First-principles data

With r2SCAN+rVV10, we obtain for BaCeAgSeS2 (Cmcm) a net magnetic moment of 0.00 μB per atom. With PBEsol, we obtain for orthorhombic FeCaO$_{3}$ a net magnetic moment of 0.63 μB per atom. With LDA, we obtain for IrCo$_{3}$TaTi (R3m) a net magnetic moment of 0.37 μB per atom. Calculations on CaO5UZn (P21/c, no. 14) with r²SCAN yield a net magnetic moment of 0.00 μB per atom. Calculations on Ca2Sn3O8 (R-3m) with r²SCAN yield a net magnetic moment of 0.00 μB per atom. Calculations on VCuSn2 (P4/nmm) with r²SCAN yield a net magnetic moment of 0.00 μB per atom. With r2SCAN+rVV10, we obtain for Bi$_{2}$Cs$_{4}$S (C2/m) a net magnetic moment of 0.00 μB per atom. Calculations on CoBa$_{2}$TeO$_{6}$ (C2/m) with HSE06 yield a net magnetic moment of 0.00 μB per atom. Calculations on Cu$_{2}$MgSb$_{2}$ (P$\bar{4}$m2) with r2SCAN+rVV10 yield a net magnetic moment of 0.00 μB per atom. Calculations on Pd$_{6}$Fe$_{2}$V (Fmmm) with PBEsol (remark: doubtful) yield a net magnetic moment of 0.60 μB per atom. With r²SCAN, we obtain for Ti$_{2}$Zr$_{2}$ZnCa$_{3}$O$_{12}$ (P4$_{2}$) a net magnetic moment of 0.00 μB per atom. With r2SCAN+rVV10, we obtain for CsIn2Sb2 (P-3m1) a net magnetic moment of 0.00 μB per atom.